Simulation summary

Q: What does r2SCAN give for Pt₂NiIn (P4/mmm)?
A: The magnitude of the In quadrupole coupling constant is 48.3 MHz and the highest In NQR frequency is 8.04 MHz.

Q: What does r2SCAN give for Ta₂MnAl₃ (R3̄m)?
A: The magnitude of the Mn quadrupole coupling constant is 2.52 MHz, the highest Mn NQR frequency is 0.671 MHz, the aluminum electric field gradient (Vzz) is -1.74 ×10²¹ V/m², the η of the EFG at Al is 0.08, the magnitude of the Al quadrupole coupling constant is 6.16 MHz and the highest Al NQR frequency is 1.84 MHz.

Task: estimate the r2SCAN result for K₃ReClF₆ (P4/mbm).
Answer: magnitude of the Cl quadrupole coupling constant 1.81 MHz and highest Cl NQR frequency 0.903 MHz

Q: What does r2SCAN give for ScAu₂Al (P6₃/mmc)?
A: The magnitude of the Al quadrupole coupling constant is 13.9 MHz and the highest Al NQR frequency is 4.17 MHz.